HSE06 predicts that RbKCO3 (C2/c) has a theoretical bandgap energy of 5.45 eV.
rev-vdW-DF2 gives ordered Hf0.8Ti0.2SeTe (#156) (+1.5% uniaxial deformation along [1-100]) a theoretical bandgap energy of 0.00 eV.
DD-r2SCANH gives CaSrNCl (#166) a theoretical bandgap energy of 4.05 eV.
HSE06 predicts that Gd3GaO (Pnma) has a theoretical bandgap energy of 0.00 eV.
HLE17 predicts that Sr2AlNbO6 (Fm-3m) has a theoretical bandgap energy of 3.29 eV.
LMBJ predicts that pyrochlore-type Sc2Si2O7 has a theoretical bandgap energy of 5.11 eV.
HSE06 predicts that CoLi4SiO6 (#5) has a theoretical bandgap energy of 2.78 eV.
r2SCAN+rVV10 gives Zn2SnO6C (#2) a theoretical bandgap energy of 1.89 eV.